Calculated properties

Compound & Space group & Theory & Result \\
\hline
rhombohedral LaZnPO & #166 & DFT (r2SCAN) & unit-cell volume (hexagonal axes, Z = 6) 443.6 Å³; volume per atom 18.49 Å³ \\
tetragonal VMn2Ni9 & #123 & DFT (r2SCAN) & volume of the unit cell 133.2 Å³; number of atoms in the cell 12 \\
TaGa & P4/mmm & DFT (r2SCAN) & cell volume 32.54 Å³; number of atoms in the cell 2; volume per atom 16.27 Å³ \\
monoclinic ZnVO3 & #15 & r2SCAN+U & unit cell volume 431.6 Å³; number of atoms in the cell 40 \\
monoclinic SrZnAsP & #11 & r2SCAN+rVV10 & unit-cell volume 173.4 Å³; number of atoms in the cell 8 \\
monoclinic Ga4Al3N4Sb3 & #8 & PBE+D4 & unit cell volume 464.9 Å³; number of atoms in the cell 28; volume per atom 16.60 Å³ \\
CaSn4Te5 & I4/mmm & optB86b-vdW & conventional cell volume 644.0 Å³; number of formula units Z 2 \\
hexagonal KCdCO3H & #187 & DFT (LDA) & unit cell volume 88.72 Å³; number of formula units Z 1 \\
orthorhombic aluminium oxychloride & #59 & r2SCAN+D3 & unit-cell volume (Z = 2) 88.38 Å³ \\
tetragonal Zr3Te & #123 & MACE-MPA-0 (machine-learned potential) & cell volume (4 atoms) 99.64 Å³ \\
rhombohedral boron suboxide & #166 & revPBE & cell volume V (hexagonal axes, 42 atoms) 314.6 Å³; volume per atom 7.490 Å³ \\
orthorhombic C3H7NO7Zn & #19 & r2SCAN+rVV10 & unit cell volume (76 atoms) 746.3 Å³; volume per atom 9.820 Å³ \\